Computed values

* ScHfB4 [P6/mmm], (0001) surface: r2SCAN meta-GGA work function Φ 3.15 eV
* ZrVO4(101) [I41/a], terminated by ZrO over O: r2SCAN+U surface LUMO depth below the bulk conduction band minimum 0.18 eV, direction-averaged surface stress (tensile positive) 3.0 N/m
* Cs6RbKHg4P4 [Cm]: PET-OMAD-S (machine-learned potential) (remark: doubtful: it relaxed to a cell whose proportions differ from the given one's by over 8%) V/N 45.3 Å^3/atom
* cubic AuZn(111)/β-YSF(0001): r2SCAN+rVV10 shortest nearest-neighbor distance across the interface 2.08 Å, interface dipole 0.03 eV
* MgHfCu4 [F-43m], Pd_Cu center, 1 of 16 replaced: HSE12s density of states N(E) averaged over approximately E_F ± 0.4 eV 0.364 states/eV per atom
* YBiO4 [P2/c], evaluated at temperature T = 300 K: r2SCAN meta-GGA 50% thermal conductivity accumulation frequency 62 cm⁻¹, 90% thermal conductivity accumulation frequency 301 cm⁻¹
* K2NaBi [P63/mmc], (0001) plane strained biaxially by -1%: r2SCAN-L V/N 38.7 Å^3/atom
* rubidium aluminate [Fd-3m]: r2SCAN meta-GGA VB1–VB2 splitting 0.00 eV
* BaNiAl4 [Pmma]: r2SCAN meta-GGA V_zz at the Ba nucleus -6.58 ×10²¹ V/m², Ba-site field-gradient asymmetry parameter 0.40, Ba quadrupolar coupling constant C_Q (absolute value) 37.5 MHz, highest nuclear quadrupole resonance frequency of barium 19.3 MHz, V_zz at the Ni nucleus -1.33 ×10²¹ V/m², Ni-site field-gradient asymmetry parameter 0.55
* Co5ZnGe3 [P63/mcm]: r2SCAN meta-GGA nearest-neighbour Co–Ge distance 2.33 Å, nearest-neighbour Co–Zn distance 2.44 Å, smallest cobalt–cobalt separation d_min 2.46 Å
* PtAg2Cu [Cmmm]: HSE06 hybrid DFT lowest ω_opt(Γ) (< 0 if imaginary) 56.25 cm⁻¹
* tricobalt boride [Pnma]: r2SCAN meta-GGA (remark: In frozen waves, with the same functional and other k-points, the mode nearest to the one at 370i cm⁻¹ lies at 170i, so that frequency is doubtful; In frozen waves, with the same functional and other k-points, the mode nearest to the one at 61 cm⁻¹ lies at 76, so that frequency is doubtful) bulk modulus 241 GPa
* YNbRh2Sb2 [Pmn21]: r2SCAN with spin–orbit coupling (remark: The undoped crystal's own electrons and holes change the coefficient by 10 μV/K or more up to 10¹⁸ per cm³ at 600 K and up to 10¹⁹ at 900 K, and the second set's often at heavier doping and lower temperature too. Those values hang on the gap, and on giving electrons and holes the same relaxation time. HSE06 gives these bands a gap of 1.07 eV) S_undoped(600 K) -16 μV/K, S_undoped(900 K) -44 μV/K
* chalcopyrite copper aluminum selenide [I-42d], ε = +1% along [001], all other strain components zero: r2SCAN0 calculated band-gap energy 3.22 eV; vs experimental value: unstrained CuAlSe2 (chalcopyrite, I-42d): band gap 2.7 eV (direct)
* CeBiNSe2 [P4/nmm]: r2SCAN+rVV10 shifted to the HSE06 gap ordinary index n_o at 589 nm (E ⊥ c) 3.71, n_c(589 nm) 4.05
* K3LiCd2F9 [P-3m1]: r2SCAN meta-GGA DOS at the Fermi level 0.18 per eV per atom
* Sr2CuZnO4 [P4/mmm]: GGA-PBEsol C33 126.7 GPa, C44 11.30 GPa, Poisson's ratio (Voigt–Reuss–Hill average) 0.332
* K3NaCr2Cl9 [P-3m1]: r2SCAN+U+rVV10 Curie-Weiss temperature θ_CW 217 K
* Ge3Te2Se [P3m1]: r2SCAN+rVV10 electron density-of-states effective mass 0.85 mₑ, effective density of states in the conduction band at room temperature 2e+19 cm⁻³, energy distance from the lowest conduction band to the next 0.22 eV, effective hole mass 0.30 mₑ, DOS effective mass m*_DOS (holes) 1.2 mₑ, effective density of states for holes at room temperature 3.2e+19 cm⁻³
* fergusonite lutetium orthotantalate [C2/c], Ta_Lu center: HSE06 hybrid DFT (+/2+) charge transition level above the VBM 3.91 eV, (+/2+) charge transition level below the CBM 1.81 eV
* K5AuP2 [P63/mmc], Sr on K's site, site 4f at 1/3 2/3 0.05: HSE06 hybrid DFT (0/+) charge transition level above the VBM 1.19 eV, (0/+) charge transition level below the CBM 0.04 eV
* alpha-sodium aluminum dioxide, evaluated at temperature T = 300 K: r2SCAN meta-GGA third-order force as a percentage of the second-order force for classical thermal displacements 13, percent of heat-carrying phonon scattering due to four-phonon processes 7, 100 × κ_C/(κ_P + κ_C) 1
* Zr2N2S(11-20) [P-3m1], 3.6 Å thin film: GGA-PBEsol calculated lowest direct bandgap 0.951 eV
* TiCu2 [I4/mmm]: r2SCAN meta-GGA Fermi-level DOS projected onto Ti 3d orbitals (per eV per Ti atom) 0.67, Fermi-level DOS projected onto Cu 3d orbitals (per eV per Cu atom) 0.047